| formula | symmetry | system | functional | remark | result | experimental value |
|---|---|---|---|---|---|---|
| Zr₃Cu₃Al₂ | P6̄2m | - | r2SCAN meta-GGA | - | N_4d(E_F) of Zr in states/(eV·Zr atom) 1.29; N_3d(E_F) of Cu in states/(eV·Cu atom) 0.13; N_3p(E_F) of Al in states/(eV·Al atom) 0.46 | - |
| Ti₂FeCo | P4/mmm | - | r2SCAN meta-GGA | - | abs. cross section per particle volume (small sphere in water, 400–700 nm) 9.4 μm²/μm³; abs. cross section per particle volume (small sphere in water, 700–1350 nm) 4.7 μm²/μm³ | - |
| Ca₂NF | Fd3̄m | Gd_{Ca} | HSE06 hybrid DFT | 4f levels left out | (+1/0) level relative to the valence band maximum 1.93 eV; (+1/0) level's depth below the conduction band minimum 1.07 eV; (0/-1) level relative to the valence band maximum 2.36 eV; (0/-1) level's depth below the conduction band minimum 0.64 eV | - |
| PbCd₃Se₂S₂ | Cm | - | DFT (PBEsol) | - | bulk modulus B 38 GPa | - |
| Hf₅AlRh₄ | P4/mmm | - | PET-OMat-S (machine-learned potential) | without LO-TO splitting | highest optical phonon frequency at Γ 276 cm^-1 | - |
| C16H16ClNO2S2 | Pc | - | r2SCAN+rVV10 | - | electron effective mass at 2° from the a axis 2.0 m_0; electron effective mass at 2° from the normal to the ab plane 42 m_0 | - |
| La₃PTe₂ | C2/m | - | r2SCAN+rVV10 | - | resistivity–mean free path product along the worst axis 33.4 ×10⁻¹⁶ Ω m² | - |
| stannite-type Cu₂CdSnSe₄ | - | - | r2SCAN meta-GGA | - | ε″ (interband, 0.5 eV) 3.7; ε″ (interband, 0.75 eV) 3.6; ε″ (interband, 1 eV) 4.3; ε″ (interband, 1.25 eV) 6.3; ε″ (interband, 1.5 eV) 8.3; ε″ (interband, 2 eV) 4.3 | - |
| Ag₁₂GaSn₃ | P4/mmm | - | r2SCAN meta-GGA | - | Re(ε) at 633 nm -17; imaginary part of the dielectric constant at a wavelength of 633 nm 5.9 | - |
| brownmillerite Sr₂In₂O₅ | Ima2 | - | r2SCANh, of the electrons alone, at long wavelengths | - | refractive index anisotropy (Δn) 0.033; index of refraction (n) 1.911 | - |
| LiAl(PO4)(OH) | P-1 | - | r2SCAN shifted to the HSE06 gap | - | optical absorption edge at 1 μm⁻¹ (direct transitions only) 8.82 eV; computed blueshift of the absorption onset from the bandgap 0.88 eV; optical absorption edge at 10 μm⁻¹ (direct transitions only) 9.47 eV; α_dir(589 nm) 0.00 per μm; maximum theoretical PV efficiency for a 0.5-micrometer-thick absorber (direct absorption only) 0.0 % | - |
| Cu₃In₂Sb | P4/mmm | - | HSE06 hybrid DFT | - | computed energy band gap 0.00 eV | - |
| Cs₂KZnF₆ | Fm3̄m | - | r2SCAN meta-GGA | - | electron occupation of the 2p subshell per fluorine atom 5.7; centroid of the occupied F 2p PDOS (E_F = 0) -1.68 eV | - |
| La5Mg3 | P4/mmm | - | r2SCAN meta-GGA | - | ε″ (interband, 0.5 eV) 65; ε″ (interband, 0.75 eV) 46; ε″ (interband, 1 eV) 36; ε″ (interband, 1.25 eV) 30; ε″ (interband, 1.5 eV) 26; ε″ (interband, 2 eV) 20 | - |
| Ti2CN4 | P-3m1 | - | DFT (PBEsol) | - | lowest Γ-point phonon frequency excluding acoustic modes (imaginary reported as negative) 164.4 cm^-1; mean clamped-ion dielectric constant 10.42; orientation-averaged linear thermal expansion coefficient α_L(300 K) 7.550 ppm/°C; CTE perpendicular to c at 300 K 8.893 ppm/°C; linear thermal expansion coefficient parallel to the c axis at 300 K 4.864 ppm/°C; Grüneisen parameter at 300 K 1.541 | - |
| double perovskite Sr₂YSbO₆ | - | Er_{Y}, at the defect's most favorable μ limit | r2SCAN with HSE06 band edges | further charges may be stable | formation energy in the 0 charge state with the Fermi level at the valence band maximum 0.09 eV | - |
| BaCu₂Ge₂O₇ | Pnma | - | r2SCAN meta-GGA | - | E_form -1.77 eV per atom | - |
| Ba₂OSe | Pnma | - | HSE06 hybrid DFT | - | computed minimum direct band gap 2.98 eV; computed fundamental gap including spin–orbit effects 2.96 eV | - |
| cubic Sc2O3 | Ia-3 | Si on Sc's site next to a vacancy of Sc | r2SCAN meta-GGA | - | association energy (positive means attraction) for (Si_{Sc}–V_{Sc})′′ from Si_{Sc}• + V_{Sc}′′′ 1.00 eV; association energy (positive means attraction) for (Si_{Sc}–V_{Sc})′′′′ from Si_{Sc}′ + V_{Sc}′′′ -0.07 eV | - |
| CrIrSbO6 | P42nm | - | r2SCAN+U | - | shear modulus G 108 GPa; Young's modulus of elasticity 281 GPa; Poisson ratio (ν) 0.31; mass density 7.90 g/cm^3; bulk modulus under hydrostatic loading 238 GPa; universal anisotropy index A^U 1.9 | - |
| Rb3EuSi2O7 | P63/mmc | - | r2SCAN meta-GGA | - | Si-site V_zz 2.76 ×10²¹ V/m²; η_Q(Si) 0.00 | - |
| AgScP₂S₆ | P3̄1c | - | r2SCAN and r2SCAN+rVV10 | - | total (electronic + ionic) dielectric constant 10.0 | - |
| defect stannite HgIn₂Te₄ | - | - | BLYP | - | lattice parameter a 6.505 Å; c lattice constant 13.463 Å | a = 6.186, c = 12.37 Å (defect stannite) |
| LaMnN₂ | P1 | - | r2SCAN meta-GGA | - | C11 197 GPa; C12 90.5 GPa; C13 80.9 GPa; C22 199 GPa; C23 86.2 GPa; C33 217 GPa | - |